Calculated properties

| crystal | theory | unit cell volume [Å³] | number of formula units Z |
|---|---|---|---|
| Ruddlesden-Popper Sr2CoO4 | r²SCAN | 178.2 | 2 |